Simulation summary

Q: What does PET-OMat-S (machine-learned potential) give for Bi2Sn2Ba (P-3m1, No. 164)?
A: The cell volume V is 194.3 Å³, the number of formula units Z is 1 and the volume per atom is 38.86 Å³.

Q: What does HSE06 give for Hf2ZrC2 (Immm, No. 71)?
A: The cell volume V is 151.6 Å³ and the number of atoms in the cell is 10.

Task: estimate the MACE-MPA-0 (machine-learned potential) result for Ga12Mn (Im-3, No. 204).
Answer: cell volume V (26 atoms) 457.1 Å³

Q: What does r2SCAN give for CoMnB (Pmma, No. 51)?
A: The cell volume V (18 atoms) is 166.9 Å³.

Task: estimate the vdW-DF-cx result for vacancy-ordered double perovskite SnRb2Cl6 (Fm-3m, No. 225).
Answer: cell volume V (36 atoms) 1031 Å³

Q: What does r2SCAN give for Ni2GeSi (P21/c)?
A: The cell volume V is 201.6 Å³ and the number of formula units Z is 4.

Q: What does HSE06 give for CaSr2BaS4 (Cmmm, No. 65)?
A: The cell volume V is 442.6 Å³ and the number of atoms in the cell is 16.

Task: estimate the HSE12 result for Rh2GeAs (Pmc21, No. 26).
Answer: cell volume V 119.6 Å³, number of formula units Z 2 and volume per atom 14.96 Å³

Task: estimate the PBEsol result for AuTi2 (I4/mmm, No. 139).
Answer: cell volume V 99.46 Å³, number of formula units Z 2 and volume per atom 16.58 Å³

Q: What does r²SCAN+rVV10 give for TlGeTe2 (I4/mcm, No. 140)?
A: The cell volume V is 493.0 Å³ and the number of formula units Z is 4.

Task: estimate the EAM (force field) result for Pt6CoFe5 (Immm, No. 71).
Answer: cell volume V (Z = 2) 308.3 Å³

Q: What does r²SCAN+U give for MnBeCl4 (Pc, No. 7)?
A: The cell volume V is 297.0 Å³ and the number of formula units Z is 2.

Task: estimate the r²SCAN+rVV10 result for CuMn3Y2 (R-3m, No. 166).
Answer: cell volume V (hexagonal axes, 18 atoms) 341.6 Å³

Q: What does GFN1-xTB (tight binding) give for GaIn5N6 (Pmm2, No. 25)?
A: The cell volume V (Z = 1) is 197.9 Å³.

Task: estimate the r²SCAN+rVV10 result for ZnThPN (P4/nmm, No. 129).
Answer: cell volume V 142.2 Å³, number of formula units Z 2 and volume per atom 17.77 Å³

Q: What does r2SCAN give for Cr3Si-type AlMo3?
A: The cell volume V (Z = 2) is 121.3 Å³ and the volume per atom is 15.16 Å³.